{"compound": "CaMgF4", "space_group": "P2_1/c", "method": "r2SCAN", "bulk modulus [GPa]": 80}
{"compound": "Sr2Zn4InGa3", "space_group": "P-4m2", "method": "r2SCAN", "bulk modulus [GPa]": 57}
{"compound": "LuInAl2O6", "space_group": "P-3m1", "method": "SevenNet-l3i5 (machine-learned potential)", "bulk modulus [GPa]": 178}
{"compound": "B2 LaMg", "space_group": "Pm-3m", "method": "r2SCAN", "bulk modulus [GPa]": 34}
{"compound": "CaSeO4", "space_group": "Cmcm", "method": "r2SCAN", "bulk modulus [GPa]": 62}
{"compound": "ZnGaAs3", "space_group": "Pnn2", "method": "r2SCAN", "bulk modulus [GPa]": 61}
{"compound": "TiGeSe6", "space_group": "C2/m", "method": "r2SCAN+rVV10", "bulk modulus [GPa]": 30}
{"compound": "PdPt2S3", "space_group": "P4_2/mmc", "method": "r2SCAN", "bulk modulus [GPa]": 132}
{"compound": "C10H12CdN10O12", "space_group": "P-1", "method": "r2SCAN+rVV10", "bulk modulus [GPa]": 26}
{"compound": "Ho2CuB4O10", "space_group": "P21/c", "method": "r2SCAN", "bulk modulus [GPa]": 208}
{"compound": "ScNi4P3", "space_group": "P4/mmm", "method": "r2SCAN", "bulk modulus [GPa]": 180}
{"compound": "Ir2TiAl", "space_group": "P4/mmm", "method": "r2SCAN", "bulk modulus [GPa]": 248}
{"compound": "ScMoB3", "space_group": "Cmcm", "method": "r2SCAN", "bulk modulus [GPa]": 250}
{"compound": "ZrTa2C2", "space_group": "Immm", "method": "r2SCAN", "bulk modulus [GPa]": 218}
{"compound": "HfMnB4", "space_group": "P6/mmm", "method": "r2SCAN", "bulk modulus [GPa]": 228}
{"compound": "Rh7IrAl8", "space_group": "Pm-3m", "method": "r2SCAN", "bulk modulus [GPa]": 220}